Ta4WRu3 in I4/mmm, tetragonal; r2SCAN; energy above hull (E_hull): 29 meV per atom; cohesive energy: 7.68 eV per atom; Fermi-level density of states: 0.68 per eV per atom; γ_bare: 12.72 mJ/(mol K²); ρ: 15.75 g/cm³; SOC-corrected formation energy: -0.355 eV per atom